| Formula | Symmetry | Functional | Result |
|---|---|---|---|
| TiNbAlC | P-3m1 | PET-MAD-S 1.6 (machine-learned potential) | unit cell volume 113.8 Å³; number of formula units Z 2; volume per atom 14.23 Å³ |
| Tl3Co2F7 | #5 | r2SCAN+U+rVV10 | unit cell volume 366.0 Å³; number of formula units Z 2 |
| AgMg2ZnGaTe5 | #20 | r2SCAN+rVV10 | unit cell volume 1240 Å³; number of atoms in the cell 40; volume per atom 31.00 Å³ |
| TaVO5 | #6 | PET-OMat-S (machine-learned potential) | unit cell volume 90.92 Å³; number of atoms in the cell 7 |